First-principles data

## SrAu3Ge (space group I4mm)
DFT (r2SCAN) results
conventional cell volume (Z = 2): 222.8 Å³

## Al2TeSe (space group P3m1)
rev-vdW-DF2 results
unit cell volume: 224.7 Å³
number of formula units Z: 2
volume per atom: 28.09 Å³

## ordered Hf0.5Zr0.5B (space group P4/mmm)
DFT-PBE results
cell volume: 57.74 Å³
number of atoms in the cell: 4
volume per atom: 14.43 Å³

## ordered Na0.5Li0.5GaSi2O6 (space group C2)
DFT (r2SCAN) results
volume of the conventional unit cell (40 atoms): 412.4 Å³